At the r2SCAN+rVV10 level, hexagonal CsDyS2 (cesium dysprosium sulfide) [P63/mmc] shows a splitting of the top two valence bands of 0.00 eV.
At the DFT-r2SCAN level, a-HfO2 covered by Bi3Pt (remark: a learned potential made the glass; this method failed a lab check: effective work function on HfO₂) shows an EWF of 4.46 eV.
According to r2SCAN+U, Co2TeO3 [C2/c] (at 600 K) has a κL of 2.2 W/m-K, a lattice thermal conductivity κ_pure of isotopically pure material of 2.2 W/m-K, a lattice thermal conductivity κL for 100 nm grains of 1.8 W/m-K, a phonon thermal diffusivity Dph of 0.78 mm²/s, an isochoric heat capacity Cv of 2.80 MJ/(m³ K) and a heat-capacity-weighted anharmonic phonon linewidth as a percentage of frequency of 6.4.
At the HSE06 + SOC level, n-type carriers in orthorhombic SrLaScO4 (strontium lanthanum scandium oxide) [Cmc21] shows a Seebeck coefficient S at T = 900 K and doping concentration 1e+18 cm⁻³ of -673 μV K⁻¹, a Seebeck coefficient S at T = 900 K and doping concentration 1e+19 cm⁻³ of -475 μV K⁻¹, a Seebeck coefficient S at T = 900 K and doping concentration 1e+20 cm⁻³ of -284 μV K⁻¹ and a Seebeck coefficient S at T = 900 K and doping concentration 1e+21 cm⁻³ of -126 μV K⁻¹.
At the DFT-r2SCAN level, Rh2Zn [Immm] shows a root-mean-square Fermi speed ⟨v_F²⟩^(1/2) of 3.50 10⁵ m/s, a plasma energy along the a direction of 6.15 eV, a plasma frequency for light polarized along b of 3.58 eV and a c-axis plasma frequency of 4.38 eV.
At the DFT-r2SCAN level, NaBi2NbO6 [P21/c] shows an average net Bader charge per Na atom of 0.88 e, an average net Bader charge per Bi atom of 1.96 e, an average net Bader charge per Nb atom of 2.84 e and an average net Bader charge per O atom of -1.27 e.
At the DFT-HSE06 level, γ′-AlNi3 [Pm-3m] (+1.6% biaxial strain in (001), no Poisson relaxation) (remark: without LO-TO splitting) shows an ω_max(Γ) of 315 cm-1.
According to DFT-r2SCAN, orthorhombic BaGe (barium germanide) [Cmcm] has an electronic density of states at the Fermi level N(EF) of 0.23 per eV per atom.
According to r2SCAN+D4, orthorhombic ordered InTe0.5S0.5 [Pmn21] (under uniaxial strain of +2% in the [001] direction) has an average high-frequency dielectric constant of 10.26 and an isotropically averaged refractive index n(λ → ∞) of 3.202.
According to DFT-r2SCAN, V2CuAl [P4/mmm] has an atomic volume of 13.1 Å3/atom.
According to DFT-PBEsol, TaCoGe [P4/nmm] (+1.5% uniaxial strain along [001]) has a softest optical mode frequency at q = 0 (negative if unstable) of 92.62 cm-1.
At the DFT-r2SCAN level, TiNiRhIn [I-4m2] shows a mean imaginary dielectric constant ε₂ due to interband transitions at wavelengths of 800 to 2500 nm of 30.